Hf5Bi4 in I4/m; r²SCAN, intrinsic part, bands filled at 300 K (remark: without its moments); unconventional spin Hall conductivity (r²SCAN, spin polarisation along the spin flow): 174 ħ/e S/cm; spin Hall conductivity σSH from the r2SCAN meta-GGA: -376 ħ/e S/cm